Within r2SCAN, KBaBr₃ in R-3, rhombohedral is found to have a net moment of 0.00 μB per formula unit.

CaYNiH₅ in I4mm, tetragonal was studied in r2SCAN, where its net moment equals 0.00 μB per formula unit.

Within PBEsol, MnVP₂ in P-3m1, trigonal (remark: other calculations of this phase find no net moment) is found to have a net moment of 1.63 μB per formula unit.

Mn3As in P6322 was studied in HSE06 (remark: not the ground state), where its net moment equals 10.50 μB per formula unit.